{"compound": "Li3BS3", "space_group": "Pnma", "system": "point defect N_S, site 8d at 0.08 0.59 0.24, in the growth that favours it most", "method": "r2SCAN with HSE06 band edges", "E_f(q = +1, E_F = E_VBM) [eV]": 2.58, "E_f(q = 0, E_F = E_VBM) [eV]": 3.45, "E_f(q = -1, E_F = E_VBM) [eV]": 5.10}
{"compound": "bismuth oxide Bi4O7", "space_group": "P-1", "system": "point defect N_O, site 2i at 0.11 0.91 0.77, in equilibrium with the phases into which the crystal would decompose", "method": "r2SCAN with HSE06 band edges", "E_f(q = +3, E_F = E_VBM) [eV]": 1.77, "E_f(q = +2, E_F = E_VBM) [eV]": 2.33, "E_f(q = -1, E_F = E_VBM) [eV]": 5.79}
{"compound": "Ba2Ge", "space_group": "Pnma", "system": "Sr on Ba's site, site 4c at 0.15 0.25 0.58, in the growth that favours it most", "method": "r2SCAN with HSE06 band edges", "E_f(q = 0, E_F = E_VBM) [eV]": -0.04}
{"compound": "Bi6ZnO7(PO4)2", "space_group": "C2", "system": "point defect Zn_Bi, site 4c at 0.03 0.54 0.74, in the growth that favours it most", "method": "r2SCAN with HSE06 band edges", "E_f(q = -1, E_F = E_VBM) [eV]": 3.28}
{"compound": "cesium magnesium hydride Cs4Mg3H10", "space_group": "Cmce", "system": "point defect Cs_i, in equilibrium with the phases into which the crystal would decompose", "method": "r2SCAN with HSE06 band edges", "remark": "further charges may be stable", "E_f(q = +1, E_F = E_VBM) [eV]": -0.99}
{"compound": "triclinic WO3", "space_group": "P-1", "system": "C on O's site, site 2i at 0.22 0.03 1.01, in the growth that favours it most", "method": "r2SCAN with HSE06 band edges", "remark": "further charges may be stable", "E_f(q = 0, E_F = E_VBM) [eV]": 4.23, "E_f(q = -2, E_F = E_VBM) [eV]": 10.38}
{"compound": "α-Li2O", "system": "point defect Cu_i, in the growth that favours it most", "method": "r2SCAN with HSE06 band edges", "E_f(q = 0, E_F = E_VBM) [eV]": 7.32, "E_f(q = -1, E_F = E_VBM) [eV]": 13.37}
{"compound": "C6H7BrO3", "space_group": "P212121", "system": "point defect V_O, site 4a at 0.18 0.53 0.74, in equilibrium with the phases into which the crystal would decompose", "method": "r2SCAN+rVV10 with HSE06 band edges", "remark": "Its formation energy is below zero at every Fermi level, so either the crystal takes up this defect in bulk, or a competing phase that would limit it isn't listed", "E_f(q = 0, E_F = E_VBM) [eV]": -1.23, "E_f(q = -1, E_F = E_VBM) [eV]": 4.49}
{"compound": "AgGaTeSe", "space_group": "Cc", "system": "point defect Sr_Ag, in the growth that favours it most", "method": "r2SCAN+rVV10 with HSE06 band edges", "E_f(q = +1, E_F = E_VBM) [eV]": 1.07, "E_f(q = 0, E_F = E_VBM) [eV]": 2.35, "E_f(q = -1, E_F = E_VBM) [eV]": 3.68}
{"compound": "ordered ZnTe0.25Se0.75", "space_group": "R3m", "system": "point defect Se_i, in the growth that favours it most", "method": "r2SCAN+rVV10 with HSE06 band edges", "remark": "further charges may be stable", "E_f(q = 0, E_F = E_VBM) [eV]": 2.72, "E_f(q = -2, E_F = E_VBM) [eV]": 5.88}
{"compound": "TlAlGeS3", "space_group": "P21/m", "system": "point defect F_S, site 2e at 0.59 0.25 0.91, in the growth that favours it most", "method": "r2SCAN with HSE06 band edges", "E_f(q = +1, E_F = E_VBM) [eV]": 0.86, "E_f(q = 0, E_F = E_VBM) [eV]": 1.84}
{"compound": "lithium beryllium phosphide LiBeP", "space_group": "P4/nmm", "system": "point defect Li_Be, in the growth that favours it most", "method": "r2SCAN with HSE06 band edges", "E_f(q = 0, E_F = E_VBM) [eV]": 0.86, "E_f(q = -1, E_F = E_VBM) [eV]": 0.88}
{"compound": "AgSbF6", "space_group": "Ia-3", "system": "point defect O_F, in the growth that favours it most", "method": "r2SCAN with HSE06 band edges", "remark": "further charges may be stable", "E_f(q = -1, E_F = E_VBM) [eV]": 3.25}
{"compound": "zinc indium tin phosphide ZnIn2SnP4", "space_group": "I-42m", "system": "point defect H_i, in the growth that favours it most", "method": "r2SCAN with HSE06 band edges", "E_f(q = +1, E_F = E_VBM) [eV]": 0.64, "E_f(q = -1, E_F = E_VBM) [eV]": 3.00}
{"compound": "AgIn(SO4)2", "space_group": "C2/m", "system": "interstitial O, in the growth that favours it most", "method": "r2SCAN with HSE06 band edges", "remark": "further charges may be stable", "E_f(q = 0, E_F = E_VBM) [eV]": 3.43, "E_f(q = -1, E_F = E_VBM) [eV]": 5.07, "E_f(q = -2, E_F = E_VBM) [eV]": 8.47}
{"compound": "BaB2Se4", "space_group": "Cc", "system": "point defect V_Se, site 4a at 0.1 0.22 0.53, in the growth that favours it most", "method": "r2SCAN+rVV10 with HSE06 band edges", "E_f(q = +2, E_F = E_VBM) [eV]": 0.60, "E_f(q = 0, E_F = E_VBM) [eV]": 3.39}
{"compound": "barium tin telluride Ba5SnTe6", "space_group": "C2/m", "system": "point defect Sb_Sn, in the growth that favours it most", "method": "r2SCAN+rVV10 with HSE06 band edges", "remark": "further charges may be stable", "E_f(q = +1, E_F = E_VBM) [eV]": -0.66, "E_f(q = -1, E_F = E_VBM) [eV]": 2.66, "E_f(q = -2, E_F = E_VBM) [eV]": 4.64, "E_f(q = -3, E_F = E_VBM) [eV]": 6.65}
{"compound": "BaGe2P2", "space_group": "P42mc", "system": "point defect C_P, in the growth that favours it most", "method": "r2SCAN with HSE06 band edges", "E_f(q = 0, E_F = E_VBM) [eV]": 2.99, "E_f(q = -1, E_F = E_VBM) [eV]": 3.33}
{"compound": "Mo2O4(P2O7)", "space_group": "Pnma", "system": "point defect N_O, site 4c at 0.41 0.25 0.86, in the growth that favours it most", "method": "r2SCAN with HSE06 band edges", "E_f(q = +1, E_F = E_VBM) [eV]": 4.00, "E_f(q = 0, E_F = E_VBM) [eV]": 4.41, "E_f(q = -1, E_F = E_VBM) [eV]": 6.62}
{"compound": "sodium praseodymium telluride NaPrTe2", "space_group": "Fd-3m", "system": "point defect Na_Pr, in the growth that favours it most", "method": "r2SCAN+rVV10 with HSE06 band edges", "remark": "further charges may be stable", "E_f(q = 0, E_F = E_VBM) [eV]": 1.63, "E_f(q = -1, E_F = E_VBM) [eV]": 1.76, "E_f(q = -2, E_F = E_VBM) [eV]": 2.12}
{"compound": "strontium gallium niobium oxide Sr2GaNbO6", "space_group": "I4/m", "system": "point defect N_O, site 4e at 0 0 0.25, in the growth that favours it most", "method": "r2SCAN with HSE06 band edges", "E_f(q = +1, E_F = E_VBM) [eV]": 1.15, "E_f(q = 0, E_F = E_VBM) [eV]": 2.54, "E_f(q = -1, E_F = E_VBM) [eV]": 4.16}
{"compound": "La2O2Te", "space_group": "I4/mmm", "system": "interstitial H, in the growth that favours it most", "method": "r2SCAN with HSE06 band edges", "E_f(q = +1, E_F = E_VBM) [eV]": 0.84, "E_f(q = -1, E_F = E_VBM) [eV]": 2.94}
{"compound": "Ti3O3N2", "space_group": "Cm", "system": "point defect C_O, site 2a at 0.11 0 0.18, in equilibrium with the phases into which the crystal would decompose", "method": "r2SCAN with HSE06 band edges", "remark": "further charges may be stable", "E_f(q = +4, E_F = E_VBM) [eV]": -5.18, "E_f(q = -2, E_F = E_VBM) [eV]": 7.47}
{"compound": "CuHg2BS4", "space_group": "I-4", "system": "point defect F_S, in the growth that favours it most", "method": "r2SCAN with HSE06 band edges", "E_f(q = +1, E_F = E_VBM) [eV]": 0.16, "E_f(q = -1, E_F = E_VBM) [eV]": 1.83}